{"formula": "orthorhombic Na3Ba7Pt2", "sg": "Cmmm, #65", "xc": "DFT (r2SCAN)", "mean Bader basin volume V_Bader of Na [Å³]": 54.9, "mean Bader basin volume V_Bader of Ba [Å³]": 49.5, "mean Bader basin volume V_Bader of Pt [Å³]": 49.4}
{"formula": "CaRu4Ge6", "sg": "I-42m", "xc": "DFT (r2SCAN)", "mean Bader basin volume V_Bader of Ca [Å³]": 13.3, "mean Bader basin volume V_Bader of Ru [Å³]": 17.9, "mean Bader basin volume V_Bader of Ge [Å³]": 17.9}
{"formula": "monoclinic K3YU2Se6", "sg": "C2/m, #12", "xc": "r2SCAN+rVV10", "mean Bader basin volume V_Bader of K [Å³]": 21.4, "mean Bader basin volume V_Bader of Y [Å³]": 15.6, "mean Bader basin volume V_Bader of U [Å³]": 22.9, "mean Bader basin volume V_Bader of Se [Å³]": 38.8}
{"formula": "tetragonal RhIrGa4", "sg": "I4_1/amd, #141", "xc": "DFT (r2SCAN)", "mean Bader basin volume V_Bader of Rh [Å³]": 20.6, "mean Bader basin volume V_Bader of Ir [Å³]": 23.4, "mean Bader basin volume V_Bader of Ga [Å³]": 14.2}
{"formula": "rhombohedral BaPdZnAl", "sg": "R3m, #160", "xc": "DFT (r2SCAN)", "mean Bader basin volume V_Bader of Ba [Å³]": 31.6, "mean Bader basin volume V_Bader of Pd [Å³]": 31.8, "mean Bader basin volume V_Bader of Zn [Å³]": 20.9, "mean Bader basin volume V_Bader of Al [Å³]": 15.3}
{"formula": "tetragonal La5Ga2Bi", "sg": "I4/mcm, #140", "xc": "DFT (r2SCAN)", "mean Bader basin volume V_Bader of La [Å³]": 28.5, "mean Bader basin volume V_Bader of Ga [Å³]": 33.5, "mean Bader basin volume V_Bader of Bi [Å³]": 45.5}
{"formula": "Ba2Ir3As4", "sg": "Fmmm", "xc": "DFT (r2SCAN)", "mean Bader basin volume V_Bader of Ba [Å³]": 26.4, "mean Bader basin volume V_Bader of Ir [Å³]": 20.3, "mean Bader basin volume V_Bader of As [Å³]": 24.8}
{"formula": "tetragonal Na2WS4", "sg": "I-42m, #121", "xc": "r2SCAN+rVV10", "mean Bader basin volume V_Bader of Na [Å³]": 10.2, "mean Bader basin volume V_Bader of W [Å³]": 14.5, "mean Bader basin volume V_Bader of S [Å³]": 34.8}